Simulation summary

Formula  Space group  Method  Result
tetragonal PdBi2  I4/mcm  r2SCAN+rVV10  cell volume V 289.1 Å³; number of formula units Z 4
orthorhombic BaMnN2  Cmce  r2SCAN  unit cell volume 514.6 Å³; number of atoms in the cell 32; volume per atom 16.08 Å³
Hf2VN4  P63/mmc  r2SCAN+rVV10  unit cell volume 161.1 Å³; number of formula units Z 2
trigonal CoCu2Ni  P3m1  LDA  unit-cell volume 41.64 Å³; number of atoms in the cell 4
alpha-SnSe  Pnma  PBE  unit cell volume (8 atoms) 226.5 Å³; volume per atom 28.31 Å³
SrMgRh2Ge2  P-3m1  r2SCAN+SOC  unit cell volume (Z = 1) 116.7 Å³
monoclinic C5H3BrO2  P21/c  r2SCAN+rVV10  cell volume (44 atoms) 517.9 Å³; volume per atom 11.77 Å³
triclinic Sn2O  P-1  r2SCAN+rVV10  unit cell volume (24 atoms) 582.2 Å³